Computed values

| formula | space group | method | remark | result |
|---|---|---|---|---|
| Zn2Ca3Sr4 | #12 | SevenNet-l3i5 (machine-learned potential) | doubtful: it relaxed to a cell whose proportions differ from the given one's by over 8% | unit cell volume (Z = 2) 769.6 Å³ |
| Ni2PdCo | #166 | SevenNet-l3i5 (machine-learned potential) | - | unit cell volume (hexagonal axes, Z = 3) 144.9 Å³; volume per atom 12.08 Å³ |
| Zn2GaAlIn2O8 | #160 | DFT-r2SCAN | - | unit cell volume (hexagonal axes) 479.4 Å³; number of atoms in the cell 42 |
| AlInN2 | #166 | PET-OMAD-S (machine-learned potential) | - | unit cell volume (hexagonal axes) 124.5 Å³; number of formula units Z 3 |